compound  space group  case  method  remark  result
BaAmCl6  R-3  -  r2SCAN+rVV10 shifted to the HSE06 gap  -  long-wavelength refractive index 1.88; high-frequency dielectric constant 3.52; n at 589 nm 2.06; long-wavelength Δn 0.029; double refraction for 589 nm light 0.062; direct-transition absorption onset at α = 1 × 10⁴ cm⁻¹ 2.18 eV
MgSi$_{5}$P$_{2}$  #115  -  r2SCAN+rVV10  -  theoretical bandgap energy 0.45 eV
marrite (AgPbAsS$_{3}$)  -  (001) surface plane, 7.3 Å film  hybrid DFT (HSE06)  -  theoretical bandgap energy 2.19 eV
Ta$_{8}$W  #139  -  EAM (force field)  -  minimum optical phonon frequency ω$_{min}$ at the Γ point (imaginary modes negative) 68.16 1/cm
MoRu$_{3}$  #59  ruthenium-99 Mössbauer spectra  DFT (r2SCAN)  -  mean isomer shift δ with respect to metallic ruthenium 0.06 mm/s
lead bromofluoride  #129  -  vdW-DF3-opt2, Reuss's bound, as under hydrostatic pressure  -  compression modulus 46 GPa
AgZnGaTe3  Cm  Ho on Ag's site, in the growth that favours it most  r2SCAN+rVV10 with HSE06 band edges  further charges may be stable  energy of defect formation with the Fermi level at the gap centre 2.64 eV
scandium(III) oxide  #167  at 300 K  DFT (r2SCAN)  -  median free path ℓ of the phonons that carry heat 51 nm; median group velocity v$_{g}$ of the heat carriers 4.5 km/s; median phonon lifetime (heat-carrying modes) 10 ps